Calculated properties

| crystal | symmetry | method | result |
|---|---|---|---|
| Zr2Pd3Zn | P4mm | r2SCAN meta-GGA | Pd–Zn nearest-neighbor distance 2.75 Å; Zr–Pd nearest-neighbor distance 2.75 Å |
| C12H22N4 | #2 | r²SCAN+rVV10 | H–N nearest-neighbor distance 1.01 Å; C–H nearest-neighbor distance 1.09 Å; C–N nearest-neighbor distance 1.31 Å |
| PdNi3O | #221 | r2SCAN meta-GGA | Ni–O nearest-neighbor distance 1.91 Å; Ni–Pd nearest-neighbor distance 2.70 Å |
| CaNi4P2 | P42/mnm | r2SCAN meta-GGA | Ni–P nearest-neighbor distance 2.27 Å; Ca–P nearest-neighbor distance 2.78 Å |